Task: estimate the r2SCAN result for Mn2Rh3Ge [P-3m1] (at 6 GPa).
Answer: calculated VBM–CBM gap 0.0 eV

Q: What does r²SCAN+rVV10 give for amorphous Al50Sc50 oxide (remark: a learned potential made the glass)?
A: The mass per unit volume is 3.46 g cm⁻³.

Task: estimate the r2SCAN result for InNi$_5$Eu [R-3m].
Answer: magnetic moment 0.8 μB/atom

Q: What does r²SCAN+rVV10 give for PbLiRbCl$_6$ [P312]?
A: The average volume of rubidium atoms by Bader partitioning is 28.7 Å3, the average volume of lithium atoms by Bader partitioning is 3.6 Å3, the average volume of lead atoms by Bader partitioning is 16.5 Å3 and the average volume of chlorine atoms by Bader partitioning is 33.5 Å3.